First-principles data

tetragonal CrCo2Ru [P4/mmm, tetragonal] by r²SCAN -> Drude plasma energy ħΩ_p 4.37 eV, root-mean-square Fermi velocity 3.55 ×10⁵ m/s, bulk resistivity × electron mean free path 10.1 ×10⁻¹⁶ Ω m², minimum unscreened plasma frequency 4.16 eV, max. plasma freq. 4.77 eV, ρ0λ along the best axis 8.30 ×10⁻¹⁶ Ω m²
tetragonal Sr2Ag3InSb4 [P-4m2, tetragonal] by r2SCAN+rVV10 -> Drude plasma energy ħΩ_p 4.70 eV, root-mean-square Fermi velocity 11.1 ×10⁵ m/s, bulk resistivity × electron mean free path 25.5 ×10⁻¹⁶ Ω m², minimum unscreened plasma frequency 0.52 eV, max. plasma freq. 5.75 eV, ρ0λ along the best axis 17.1 ×10⁻¹⁶ Ω m²
tetragonal La2Pd3Al4Si [P-4m2, tetragonal] by r²SCAN -> Drude plasma energy ħΩ_p 3.93 eV, root-mean-square Fermi velocity 4.41 ×10⁵ m/s, bulk resistivity × electron mean free path 15.4 ×10⁻¹⁶ Ω m², minimum unscreened plasma frequency 2.08 eV, max. plasma freq. 4.58 eV, ρ0λ along the best axis 11.6 ×10⁻¹⁶ Ω m²
Y2Ni4GeSb3 [P-4m2] by r²SCAN -> Drude plasma energy ħΩ_p 3.93 eV, root-mean-square Fermi velocity 4.70 ×10⁵ m/s, bulk resistivity × electron mean free path 16.2 ×10⁻¹⁶ Ω m², minimum unscreened plasma frequency 3.00 eV, max. plasma freq. 4.32 eV, ρ0λ along the best axis 13.6 ×10⁻¹⁶ Ω m²
cubic Hf2TaN4 [Fd-3m, cubic] by r²SCAN -> Drude plasma energy ħΩ_p 3.55 eV, root-mean-square Fermi velocity 3.80 ×10⁵ m/s, bulk resistivity × electron mean free path 18.2 ×10⁻¹⁶ Ω m²
MgIr4B4 [P42/n] by r²SCAN -> Drude plasma energy ħΩ_p 3.01 eV, root-mean-square Fermi velocity 3.01 ×10⁵ m/s, bulk resistivity × electron mean free path 18.0 ×10⁻¹⁶ Ω m², minimum unscreened plasma frequency 2.06 eV, max. plasma freq. 4.32 eV, ρ0λ along the best axis 8.90 ×10⁻¹⁶ Ω m²
hexagonal Ca3Ge5 [P-62m, hexagonal] by r²SCAN -> Drude plasma energy ħΩ_p 3.03 eV, root-mean-square Fermi velocity 4.66 ×10⁵ m/s, bulk resistivity × electron mean free path 27.2 ×10⁻¹⁶ Ω m², minimum unscreened plasma frequency 2.76 eV, max. plasma freq. 3.51 eV, ρ0λ along the best axis 18.4 ×10⁻¹⁶ Ω m²
tetragonal MnRhZn2 [I4/mmm, tetragonal] by r²SCAN -> Drude plasma energy ħΩ_p 6.25 eV, root-mean-square Fermi velocity 8.23 ×10⁵ m/s, bulk resistivity × electron mean free path 10.7 ×10⁻¹⁶ Ω m², minimum unscreened plasma frequency 5.80 eV, max. plasma freq. 7.07 eV, ρ0λ along the best axis 9.13 ×10⁻¹⁶ Ω m²
Sc5SbSe5 [C2/m] by r²SCAN -> Drude plasma energy ħΩ_p 3.26 eV, root-mean-square Fermi velocity 4.98 ×10⁵ m/s, bulk resistivity × electron mean free path 24.1 ×10⁻¹⁶ Ω m², minimum unscreened plasma frequency 2.88 eV, max. plasma freq. 3.52 eV, ρ0λ along the best axis 21.2 ×10⁻¹⁶ Ω m²
LaCeAg2Sb4 [P4mm] by r2SCAN+rVV10 -> Drude plasma energy ħΩ_p 3.58 eV, root-mean-square Fermi velocity 5.33 ×10⁵ m/s, bulk resistivity × electron mean free path 33.0 ×10⁻¹⁶ Ω m², minimum unscreened plasma frequency 0.91 eV, max. plasma freq. 4.33 eV, ρ0λ along the best axis 23.2 ×10⁻¹⁶ Ω m²
cubic AlZr4Se8 [F-43m, cubic] by r²SCAN -> Drude plasma energy ħΩ_p 1.77 eV, root-mean-square Fermi velocity 2.84 ×10⁵ m/s, bulk resistivity × electron mean free path 46.2 ×10⁻¹⁶ Ω m²
CaZnGe [P-6m2] by r²SCAN -> Drude plasma energy ħΩ_p 2.18 eV, root-mean-square Fermi velocity 3.68 ×10⁵ m/s, bulk resistivity × electron mean free path 47.2 ×10⁻¹⁶ Ω m², minimum unscreened plasma frequency 1.29 eV, max. plasma freq. 2.51 eV, ρ0λ along the best axis 39.3 ×10⁻¹⁶ Ω m²